DFT results

crystal & space group & system & functional & formation energy per atom [eV atom⁻¹] \\
\hline
triclinic Rb2InBiIBr5 & P1 & - & r²SCAN & -1.37 \\
hexagonal-diamond Ge & P63/mmc & - & r²SCAN & 0.02 \\
Ge0.244Sn0.756 & Fd-3m & disordered solid solution & r²SCAN & 0.04 \\
orthorhombic VRh2Pt & Ama2 & - & r²SCAN & -0.47 \\
monoclinic Mo4Al17 & C2/c & - & r²SCAN & -0.28 \\
orthorhombic Y4Zr4O5N4I6 & Immm & - & r2SCAN+rVV10 & -2.53 \\
tetragonal MgHf2Ir2 & P4/mbm & - & r²SCAN & -0.79 \\
tetragonal Hf2FeAg & P4/mmm & - & r²SCAN & -0.06 \\